First-principles data

* reidite (ZrSiO4) (space group I41/a), self-trapped electron: r²SCAN EST 0.70 eV, level depth from the CBM (E_CBM − E) 1.58 eV, strain energy of the distorted lattice 0.88 eV, hopping activation energy Ea 0.19 eV
* copper silver sulfide (AgCuS) (space group Pnma, #62), self-localized hole: r²SCAN (remark: no self-trapped carrier was found) EST 0.00 eV
* Ca6Bi2AsP (space group P2_1/c, #14), self-localized hole: r²SCAN+rVV10 (remark: no self-trapped carrier was found) EST 0.00 eV
* Cs3IO5 (space group Cmcm, #63), electron self-trapping: r²SCAN EST 1.52 eV, level depth from the CBM (E_CBM − E) 3.02 eV, strain energy of the distorted lattice 1.50 eV, hopping activation energy Ea 0.70 eV
* MgCd3Se4 (space group P-43m, #215), electron self-trapping: r²SCAN+rVV10 (remark: no self-trapped carrier was found) EST 0.00 eV
* Ba3Al(BO3)3 (space group R-3, #148), electron self-trapping: r²SCAN EST 0.78 eV, level depth from the CBM (E_CBM − E) 2.55 eV, strain energy of the distorted lattice 1.77 eV
* Sc3GaO6 (space group R-3, #148), electron self-trapping: r²SCAN EST 0.24 eV, level depth from the CBM (E_CBM − E) 0.78 eV, strain energy of the distorted lattice 0.54 eV
* CdIn4P4Se (space group R3m, #160), electron self-trapping: r²SCAN+rVV10 (remark: no self-trapped carrier was found) EST 0.00 eV
* Ru2HfSi (space group Fm-3m, #225), electron self-trapping: r²SCAN (remark: no self-trapped carrier was found) EST 0.00 eV
* ZnSnAsP (space group I2_12_12_1, #24), self-localized hole: r²SCAN (remark: no self-trapped carrier was found) EST 0.00 eV
* tungsten(IV) sulfide (WS2) (space group P-6m2, #187), self-localized hole: r²SCAN+rVV10 (remark: no self-trapped carrier was found) EST 0.00 eV
* ZnBeTe2 (space group Pmn2_1, #31), self-localized hole: r²SCAN+rVV10 (remark: no self-trapped carrier was found) EST 0.00 eV
* KCdSb (space group P4/nmm, #129), self-localized hole: r²SCAN+rVV10 (remark: no self-trapped carrier was found) EST 0.00 eV
* Na6MgS4 (space group P6_3mc, #186), self-localized hole: r²SCAN EST 0.40 eV, trap level above the valence band edge 1.36 eV, strain energy of the distorted lattice 0.96 eV
* tellurium (Te) (space group R-3, #148), electron self-trapping: r²SCAN+rVV10 (remark: no self-trapped carrier was found) EST 0.00 eV
* CaMgSe2 (space group R-3m), self-trapped electron: r²SCAN (remark: no self-trapped carrier was found) EST 0.00 eV
* Cu2InBSe4 (space group I-4), self-trapped electron: r²SCAN (remark: no self-trapped carrier was found) EST 0.00 eV
* wurtz-kesterite Li2ZnSnSe4, electron self-trapping: r²SCAN EST 0.13 eV, level depth from the CBM (E_CBM − E) 0.69 eV, strain energy of the distorted lattice 0.56 eV
* SiB3 (space group Imma), self-trapped electron: r²SCAN (remark: no self-trapped carrier was found) EST 0.00 eV
* cubic scandium(III) fluoride, electron self-trapping: r²SCAN EST 0.89 eV, level depth from the CBM (E_CBM − E) 2.38 eV, strain energy of the distorted lattice 1.49 eV, hopping activation energy Ea 0.32 eV
* C4H12CaO10 (space group P-1, #2), electron self-trapping: r²SCAN+rVV10 EST 0.97 eV, level depth from the CBM (E_CBM − E) 2.71 eV, strain energy of the distorted lattice 1.74 eV
* MgHg2Se3 (space group Imm2, #44), self-localized hole: r²SCAN+rVV10 (remark: no self-trapped carrier was found) EST 0.00 eV
* NdBi2O4Br (space group P4/mmm, #123), self-localized hole: r²SCAN EST 0.05 eV, trap level above the valence band edge 1.00 eV, strain energy of the distorted lattice 0.95 eV
* Dy(IO3)3 (space group P21/c), self-trapped hole: r²SCAN EST 0.80 eV, trap level above the valence band edge 2.35 eV, strain energy of the distorted lattice 1.55 eV
* P2S7 (space group P21/c), self-trapped electron: r²SCAN+rVV10 EST 0.39 eV, level depth from the CBM (E_CBM − E) 1.53 eV, strain energy of the distorted lattice 1.14 eV, hopping activation energy Ea 0.39 eV
* AgBi3O2(PO4)2 (space group P1, #1), self-localized hole: r²SCAN EST 0.95 eV, trap level above the valence band edge 1.98 eV, strain energy of the distorted lattice 1.03 eV, hopping activation energy Ea 0.46 eV
* Ga7AlAs8 (space group F-43m), self-trapped hole: r²SCAN (remark: no self-trapped carrier was found) EST 0.00 eV
* GeAt4O12 (space group P-1, #2), electron self-trapping: r²SCAN EST 0.60 eV, level depth from the CBM (E_CBM − E) 2.06 eV, strain energy of the distorted lattice 1.46 eV, hopping activation energy Ea 0.50 eV
* magnesium tetraboride (MgB4) (space group Pnma, #62), self-localized hole: r²SCAN (remark: no self-trapped carrier was found) EST 0.00 eV
* 4M-yttrium selenide fluoride, electron self-trapping: r²SCAN (remark: no self-trapped carrier was found) EST 0.00 eV
* MgGe2O5 (space group P-1), self-trapped electron: r²SCAN (remark: no self-trapped carrier was found) EST 0.00 eV
* Ge4Se9 (space group Pca21), self-trapped electron: r²SCAN+rVV10 (remark: no self-trapped carrier was found) EST 0.00 eV